Hole transport in wurtzite ZnTe in #186 was studied in r2SCAN + spin-orbit coupling, where its highest power factor over relaxation time (with a coefficient of at least 100 microvolt per K, 300 K) equals 4.6 ×10¹⁰ W/(m K² s). Within r2SCAN meta-GGA, Ta2PuK2O7 in #139 is found to have a sizes of spin moments (with spin-orbit coupling, Pu) of 4.84 μB. Within r2SCAN meta-GGA, BaAg3Cd2 in P6/mmm is found to have a mean Bader charge (Ba) of 1.24 e, a mean Bader charge (Ag) of -0.38 e and a mean Bader charge (Cd) of -0.05 e. Pb3GeO4 in I4mm was studied in HSE06 hybrid DFT, where its lowest optical phonon at the zone centre (negative if imaginary) equals -82.07 cm⁻¹.